Computed values

Cd3SSeTe [#44] / PBE / volume of the unit cell (12 atoms) 367.3 Å³
HfCl2F2 [I4/mmm] / r2SCAN+rVV10 / volume of the unit cell 237.9 Å³ / number of atoms in the cell 10
Cs3VO4 [Pnma] / r²SCAN / volume of the unit cell (32 atoms) 753.6 Å³
HfZr3C3N [#38] / PET-MAD-S 1.6 (machine-learned potential) / volume of the unit cell 203.6 Å³ / number of formula units Z 2 / volume per atom 12.73 Å³
smithsonite (zinc(II) carbonate) [#167] / r²SCAN / volume of the unit cell (hexagonal axes, Z = 6) 280.5 Å³ / volume per atom 9.350 Å³
Zr2NbIn [#123] / r2SCAN+D3(BJ) / volume of the unit cell (4 atoms) 83.75 Å³
Ga4Br7 [#166] / r²SCAN / volume of the unit cell (hexagonal axes) 2109 Å³ / number of atoms in the cell 66
epsilon-iron monosilicide [#198] / r²SCAN / volume of the unit cell (Z = 4) 87.84 Å³ / volume per atom 10.98 Å³
chalcopyrite zinc tin nitride [#122] / B1WC / volume of the unit cell 211.8 Å³ / number of atoms in the cell 16 / volume per atom 13.24 Å³
Mg2SSe [#160] / r²SCAN / volume of the unit cell (hexagonal axes) 291.9 Å³ / number of formula units Z 3
C10H11CrNO2 [#11] / r2SCAN+rVV10 / volume of the unit cell (50 atoms) 489.0 Å³
Ti3NbMn4 [#47] / PET-OMat-S (machine-learned potential) / volume of the unit cell (Z = 1) 108.7 Å³ / volume per atom 13.58 Å³
orthorhombic perovskite ScVO3 / r2SCAN+rVV10 / volume of the unit cell 203.2 Å³ / number of atoms in the cell 20 / volume per atom 10.16 Å³
BaNb3O6 [#71] / r²SCAN / volume of the unit cell 528.0 Å³ / number of formula units Z 4 / volume per atom 13.20 Å³
Y2In3Ga3N8 [#156] / PET-MAD-S 1.6 (machine-learned potential) / volume of the unit cell 234.2 Å³ / number of atoms in the cell 16 / volume per atom 14.64 Å³
Mo5Se8Te2 [Cm] / PET-MAD-S 1.6+D3(BJ) (machine-learned potential) / volume of the unit cell 651.9 Å³ / number of formula units Z 2
CsTlHg2S4 [I222] / HSE06 / volume of the unit cell (Z = 2) 524.5 Å³
Pb2ZrSnO6 [#123] / LDA / volume of the unit cell 135.1 Å³ / number of formula units Z 1
ScTeBr [#59] / rev-vdW-DF2 / volume of the unit cell (Z = 2) 180.7 Å³ / volume per atom 30.12 Å³
K3Li2I5 [#44] / MACE-MPA-0 (machine-learned potential) / volume of the unit cell 824.8 Å³ / number of formula units Z 2
Ti2Ru5 [R-3m] / PET-OMAD-S (machine-learned potential) / volume of the unit cell (hexagonal axes, 21 atoms) 293.7 Å³
WAsI [#187] / PBE+D3(BJ) / volume of the unit cell 123.9 Å³ / number of formula units Z 2
AcF2I [#164] / rVV10 / volume of the unit cell 195.1 Å³ / number of atoms in the cell 8 / volume per atom 24.39 Å³
CoZr31N32 [#221] / r²SCAN / volume of the unit cell (Z = 1) 768.0 Å³ / volume per atom 12.00 Å³
TiNb7N8 [#10] / LDA / volume of the unit cell (Z = 1) 164.2 Å³
Zn2STe [#160] / PET-OMAD-S (machine-learned potential) / volume of the unit cell (hexagonal axes) 562.8 Å³ / number of atoms in the cell 24 / volume per atom 23.45 Å³
RbK5O3 [#166] / r²SCAN / volume of the unit cell (hexagonal axes) 1254 Å³ / number of formula units Z 6
Ba2TiSnO6 [#225] / PBEsol / volume of the unit cell (Z = 4) 532.4 Å³
RbIrS2 [R-3m] / LDA / volume of the unit cell (hexagonal axes, 12 atoms) 238.3 Å³
Ca2HfCrO6 [#6] / PBE+U / volume of the unit cell (Z = 1) 129.2 Å³
HfO2 (hafnium(IV) oxide) [#137] / PBE / volume of the unit cell (6 atoms) 67.72 Å³
MgYRh2Sn2 [#164] / HSE06 / volume of the unit cell (6 atoms) 119.6 Å³